Formula & Symmetry & Functional & Result \\
\hline
Th$_3$MnSb$_4$N$_2$ & P4mm & r2SCAN & volume of the conventional unit cell 493.2 Å³; number of formula units Z 2 \\
anatase (TiO$_2$) & - & GFN1-xTB (tight binding) & volume of the conventional unit cell (Z = 4) 122.1 Å³; volume per atom 10.18 Å³ \\
CaPb$_4$Se$_3$S$_2$ & Cm & PET-OMat-S (machine-learned potential) & volume of the conventional unit cell (20 atoms) 564.9 Å³ \\
BiSbO$_3$ & P2$_1$ & SevenNet-0 (machine-learned potential) & volume of the conventional unit cell (Z = 4) 343.3 Å³; volume per atom 17.16 Å³ \\
Sr$_2$CaNi$_7$B$_2$ & R$\bar{3}$m & r2SCAN & volume of the conventional unit cell (hexagonal axes, 36 atoms) 503.6 Å³ \\
HfRuRhIn & P$\bar{4}$3m & PBEsol & volume of the conventional unit cell 259.4 Å³; number of atoms in the cell 16; volume per atom 16.21 Å³ \\
SnHfS$_4$ & R3m & HSE06+D3(BJ) & volume of the conventional unit cell (hexagonal axes, 18 atoms) 381.5 Å³ \\
K3AgAu2Bi2 & C2/m & r²SCAN+rVV10 & volume of the conventional unit cell (16 atoms) 606.4 Å³; volume per atom 37.90 Å³ \\